Calculated properties

Compound  Functional  Remark  Result
NiTi on amorphous HfO2  r2SCAN with HSE06 band edges  a learned potential made the glass; doubtful  p-type Schottky barrier 4.25 eV
interface between a-Al0.5Si0.5O1.07N0.46 and 4H-SiC  r2SCAN with hybrid band edges  a learned potential made the glass  valence band discontinuity ΔE_v (positive if higher in the semiconductor) 1.771 eV
niobium (110)/lead iodide monolayer junction  r2SCAN+rVV10 with HSE06 band edges  the sheet didn't stay whole; this method failed a lab check: a barrier's change between two contacts, against spectra  p-type Schottky barrier 1.519 eV
interface between a-LaScO3 and 4H-SiC  r2SCAN with hybrid band edges  a learned potential made the glass  valence band discontinuity ΔE_v (positive if higher in the semiconductor) 2.29 eV
a-Al2O3 with a crystalline silver overlayer, with 2 interfacial O atoms per nm²  r2SCAN with HSE06 band edges  a learned potential made the glass; doubtful  p-type Schottky barrier 3.135 eV
a-Al2O3 with an AlRu overlayer  r2SCAN with HSE06 band edges  a learned potential made the glass; doubtful  p-type Schottky barrier 4.55 eV
a-Al2O3 with a Pb3Cr overlayer  r2SCAN with HSE06 band edges  a learned potential made the glass; doubtful  p-type Schottky barrier 4.25 eV
a-ZrO2 with a crystalline MoAlN2 overlayer, with 2 interfacial O atoms per nm²  r2SCAN with HSE06 band edges  a learned potential made the glass; doubtful  p-type Schottky barrier 3.764 eV
a-ZrO2 with a Cd3Bi overlayer  r2SCAN with HSE06 band edges  a learned potential made the glass; doubtful  p-type Schottky barrier 3.879 eV
molybdenum diboride (01-12) (R-3m)/bismuth selenide (0001) (R-3m) interface  r2SCAN+rVV10 with HSE06 band edges  this method failed a lab check: a barrier's change between two metals on one substrate  p-type Schottky barrier 0.90 eV
interface between a-Nb0.6Zr0.4O2.3 and 4H-SiC  r2SCAN with hybrid band edges  a learned potential made the glass  valence band discontinuity ΔE_v (positive if higher in the semiconductor) 2.148 eV
crystalline AlIr on amorphous HfO2 with 2 O/nm² between them  r2SCAN with HSE06 band edges  a learned potential made the glass; doubtful  p-type Schottky barrier 3.652 eV
crystalline Ni3Nb on amorphous Al2O3 with 4.5 O/nm² between them  r2SCAN with HSE06 band edges  a learned potential made the glass; doubtful  p-type Schottky barrier 3.612 eV
a-Al2O3 with a largely disordered PdSc overlayer, with 4.5 interfacial O atoms per nm²  r2SCAN with HSE06 band edges  a learned potential made the glass; doubtful  p-type Schottky barrier 5.009 eV
zinc sulfide (001)–calcium interface  r2SCAN with HSE06 band edges  this method failed a lab check: a barrier's change between two contacts on one III–V crystal; this method failed a lab check: a barrier's change between two nitrides or other such compounds on Si or Ge  p-type Schottky barrier 2.40 eV
a-HfO2 with a largely disordered Al3Pb overlayer, with 7 interfacial O atoms per nm²  r2SCAN with HSE06 band edges  a learned potential made the glass; doubtful  p-type Schottky barrier 4.381 eV
a-Al2O3 with a crystalline MoScN2 overlayer, with 2 interfacial O atoms per nm²  r2SCAN with HSE06 band edges  a learned potential made the glass; doubtful  p-type Schottky barrier 3.451 eV